{"formula": "P3_121 GaPO4(10-12) covered by Fm-3m Cu(110), fit 3", "xc": "r²SCAN+rVV10", "remark": "this method failed a lab check: work of separation", "work of interfacial separation [J/m2]": 1.57}
{"formula": "CuCdGaS3", "sg": "Cm, No. 8", "case": "Tm(Cd) center", "xc": "r²SCAN with HSE06 band edges", "remark": "4f levels left out", "charge-state transition level (0/+) referenced to the VBM [eV]": 1.39, "charge-state transition level (0/+) under the CBM [eV]": 0.02}
{"formula": "YMgIn", "sg": "P-62m", "xc": "r2SCAN meta-GGA", "plasma frequency [eV]": 1.7, "r.m.s. band velocity at the Fermi level [×10⁶ m/s]": 0.47, "Fermi-level density of states g(E_F) summed over spin [per eV per atom]": 0.13, "electron–phonon mass-enhancement parameter λ": 0.08, "transport EPC parameter": 0.09, "λ_tr-weighted median phonon energy [meV]": 16}
{"formula": "CoIrTe4", "sg": "P2/m, No. 10", "xc": "r²SCAN+rVV10", "ρλ along the worst axis [×10⁻¹⁶ Ω m²]": 29.3}